Calculated properties

Calculations on ErMoAl4Ge2 in R-3m with r²SCAN yield a density ρ of 5.56 g cm⁻³, an energy relative to competing phases of 210 meV per atom and a DOS at the Fermi level of 0.30 per eV per atom.
With MACE-MPA-0 (machine-learned potential), we obtain for tetragonal ordered Hf₀.₅Ti₀.₅C in No. 129 a volume per atom of 11.6 Å³/atom.
Calculations on tetragonal ordered Ba₀.₅Ca₀.₅TiN₂ in No. 99 with HSE06 yield a volume per atom of 14.7 Å³/atom.
Calculations on tetragonal BeInN in No. 129 with r2SCAN+rVV10 yield a density ρ of 5.78 g cm⁻³, a cohesive energy per atom of 4.29 eV atom⁻¹ and a DOS at the Fermi level of 0.299 per eV per atom.
With r2SCAN, from the optical spectrum, we obtain for hexagonal strontium digallide in No. 191 a free-carrier plasma frequency ω_p of 3.90 eV.
Measurements on unstrained GaAs (F-43m) find a band gap of 1.4 eV (300 K). With GGA-PBE, we obtain for gallium monoarsenide (-4.5% biaxial strain in the (111) plane) a calculated bandgap of 0.29 eV.
With r²SCAN, we obtain for ErMo2Al4C in I4/mmm (remark: 4f moments left out) a magnetization M of 0.00 μ_B/atom.
Calculations on InSiHS in P21/m with r2SCAN+rVV10 yield a volume per atom of 24.2 Å³/atom.
Calculations on InGaAlSb3 in Imm2 with PET-OMAD-S (machine-learned potential) yield a shear modulus (VRH average) of 23.71 GPa, a polycrystalline Young's modulus (Hill) of 60.65 GPa, a Poisson's ratio from the Hill-averaged bulk and shear moduli of 0.279, a Vickers hardness (empirical model) of 3.580 GPa, a polycrystalline longitudinal elastic wave velocity v_l of 3.855 km/s and a transverse wave speed c_T in a polycrystalline solid of 2.134 km/s.
In the lab, BeTe (F-43m) shows a smallest direct gap of 4.1 eV (zinc blende, 300 K, optical reflection). Calculations on B3 beryllium telluride with PW91+SOC yield a calculated E_g (direct) of 3.318 eV.
With GGA-PBE, we obtain for tetragonal LiMnTe₂ in No. 122 a magnetization M of 1.00 μ_B/atom.
With r2SCAN+rVV10, we obtain for UO2(O2)·2H2O in Pnma a magnetization M of 0.00 μ_B/atom.
Calculations on trigonal ordered Mg₀.₅Zn₀.₅Se in No. 156 (-0.5% biaxial strain in the (0001) plane) with GGA-PBEsol yield a polycrystalline longitudinal elastic wave velocity v_l of 4.377 km/s, a transverse wave speed c_T in a polycrystalline solid of 2.105 km/s and a Debye temperature (elastic) of 244.1 K.
Calculations on tetragonal AgAlP₄Si₂ in No. 82 with HSEsol yield a calculated bandgap of 1.84 eV.
With r2SCAN+rVV10, we obtain for monoclinic CrPTe₃ in No. 12 a density ρ of 5.62 g cm⁻³, a cohesive energy per atom of 3.12 eV atom⁻¹ and a DOS at the Fermi level of 0.356 per eV per atom.
In experiments on K (A2, Im-3m) at ambient pressure, the C12 is 3.14 GPa (single crystal, 298 K, adiabatic). In experiments on K (Im-3m) at ambient pressure, the C11 is 3.7 GPa (300 K). In experiments on K (bcc, Im-3m) at ambient pressure, the shear modulus is 1.3 GPa and the Young's modulus is 3.53 GPa (90 K). Calculations on K in Im-3m (at 4 GPa) with GGA-PBEsol yield a DOS within ~0.2 eV of E_F of 0.688 states/eV per atom, an avg. Fermi velocity v_F of 7.631 10⁵ m/s, a shear modulus (VRH average) of 2.92 GPa, a polycrystalline Young's modulus (Hill) of 8.25 GPa, a C11 of 17.44 GPa and a C12 of 15.39 GPa.